Calculated properties

HISS run on Y4Po3Te (Pm-3m) finished: conventional cell volume (8 atoms) = 245.8 Å³
PET-OMAD-S (machine-learned potential) run on Al4P3Sb (No. 160) finished: conventional cell volume (hexagonal axes) = 535.8 Å³, number of atoms in the cell = 24
MACE-MPA-0 (machine-learned potential) run on LaPtAl (No. 12) finished: conventional cell volume (Z = 4) = 284.5 Å³, volume per atom = 23.71 Å³
r²SCAN+rVV10 run on Ga2Se (P-3m1) finished: conventional cell volume (Z = 2) = 141.2 Å³